Simulation summary

Formula; Symmetry; Functional; Result
KNa2CuO2; I4mm; DFT (r2SCAN); cell volume (Z = 2) 200.7 Å³
Cd2HgSTe2; Imm2; hybrid DFT (HSE06); "cell volume (12 atoms) 383.1 Å³; volume per atom 31.92 Å³"
Hg2GeSiP4; I-4; PET-OMat-S (machine-learned potential); "cell volume 358.9 Å³; number of formula units Z 2"
Cs2CdGe3S8; P212121; HSEsol; cell volume (56 atoms) 1628 Å³
bismoclite (BiOCl); -; DFT (r2SCAN); cell volume (Z = 2) 115.0 Å³
Y4GaN3; P63/mmc; DFT (r2SCAN); "cell volume 275.0 Å³; number of atoms in the cell 16"
Na4CdP2; C2; r²SCAN+rVV10; "cell volume 619.1 Å³; number of atoms in the cell 28; volume per atom 22.11 Å³"
BaTe3; P-421m; DFT (r2SCAN); "cell volume (Z = 2) 289.7 Å³; volume per atom 36.21 Å³"
Hf4MgN2O; P-6m2; DFT (r2SCAN); "cell volume (Z = 1) 114.8 Å³; volume per atom 14.35 Å³"
NiP2Se6; C2; r²SCAN+rVV10; cell volume (Z = 2) 421.4 Å³
TaNbC; P3m1; PET-OMAD-S (machine-learned potential); "cell volume 41.13 Å³; number of atoms in the cell 3"
ordered In0.6Ga0.4P; I-4m2; LAK; cell volume (20 atoms) 487.0 Å³
YVCo3; P-3m1; DFT (r2SCAN); "cell volume 468.9 Å³; number of formula units Z 6"
Pt2IrAg; C2/m; DFT (PBEsol); "cell volume 120.7 Å³; number of atoms in the cell 8"
Mg20Ti7O26; R3m; DFT (r2SCAN); "cell volume (hexagonal axes) 1523 Å³; number of atoms in the cell 159"
RbGaGeBr2Cl4; C2; MACE-MPA-0 (machine-learned potential); "cell volume 611.7 Å³; number of atoms in the cell 18"
W2Fe6SiGe3; I4mm; DFT (PBEsol); "cell volume 280.5 Å³; number of formula units Z 2"
CeMnO4; I-4m2; r²SCAN+U; "cell volume (12 atoms) 169.6 Å³; volume per atom 14.13 Å³"
ordered Al0.25In0.75P; P-43m; DFT (PBEsol); "cell volume 191.7 Å³; number of atoms in the cell 8"
FeNi2Sn3; Cmmm; DFT (PBEsol); "cell volume (12 atoms) 200.3 Å³; volume per atom 16.69 Å³"
TaRh; Pmma; SevenNet-0 (machine-learned potential); "cell volume (Z = 6) 192.8 Å³; volume per atom 16.07 Å³"
Cu2CoF9; P-3m1; DFT (r2SCAN); "cell volume 157.6 Å³; number of formula units Z 1"
HgSn2I4; R-3m; r²SCAN+rVV10; "cell volume (hexagonal axes) 849.0 Å³; number of formula units Z 3"
Ba6TeSe3S2; C2/m; r²SCAN+rVV10; cell volume (Z = 2) 866.4 Å³